Computed values

- FePS3 (No. 12): rVV10 (remark: in its own antiferromagnetic order) net magnetic moment 0.00 μB/formula unit
- orthorhombic Li3CrF6: r²SCAN+U (remark: the magnetic order is undecided) magnetic moment 0.00 μB/formula unit
- Th3Be2Si3F (No. 189): r2SCAN meta-GGA net magnetic moment 0.00 μB per formula unit
- Fe2Zn (No. 164): r2SCAN meta-GGA net magnetic moment per formula unit 4.76 μB
- Sb2AsSe (No. 8): r²SCAN+D4 net moment per formula unit 0.00 μB
- MnCoB (No. 62): DFT-LDA (remark: not the ground state) magnetic moment per formula unit 1.36 μB
- Pt6Sb (P63/m): r2SCAN meta-GGA magnetic moment per formula unit 0.00 μB
- delafossite AgScO2 (R-3m): r²SCAN+rVV10 net moment 0.00 μB/formula unit
- CaCdSn2 (No. 123): DFT (PBEsol) total spin moment per formula unit 0.00 μB
- V9Te8 (Pm): r2SCAN meta-GGA (remark: the magnetic order is undecided) net moment 0.00 μB per formula unit
- Co4Ga3Ge (No. 123): HSE06 hybrid DFT total spin moment 3.39 μB per formula unit
- CrP4 (No. 71): PBEsol+SOC (remark: another spin order may be lower) total magnetic moment 1.61 μB/formula unit
- LaScC2 (P21/m): r²SCAN+rVV10 (remark: the magnetic order is undecided) magnetic moment 0.37 μB/formula unit
- Ca6FeN5 (Pnma): r2SCAN meta-GGA total spin moment 0.00 μB/formula unit
- TaRuCoNi (No. 47): r2SCAN meta-GGA magnetic moment 1.53 μB per formula unit
- Cs2Ag2HgAs2 (No. 12): r2SCAN meta-GGA total spin moment per formula unit 0.00 μB
- Li3Mn2FeO6 (No. 12): r2SCAN meta-GGA net magnetic moment 0.00 μB/formula unit
- LiGdF4 (I41/a): r²SCAN+D4 (remark: in its own antiferromagnetic order) magnetic moment 0.00 μB/formula unit
- Mg3Ag5 (No. 65): r2SCAN meta-GGA magnetic moment 0.00 μB per formula unit
- PbO (No. 74): HSE06 hybrid DFT magnetic moment 0.00 μB/formula unit
- LiCuNb2S4 (Pmma): r²SCAN+rVV10 net magnetic moment 0.00 μB per formula unit
- Cu2FeS3 (No. 44): r2SCAN meta-GGA net moment 0.00 μB per formula unit
- cattierite (CoS2): DFT (PBE) total magnetic moment per formula unit 0.89 μB
- V2S3Se (No. 6): r²SCAN+rVV10 magnetic moment 1.98 μB/formula unit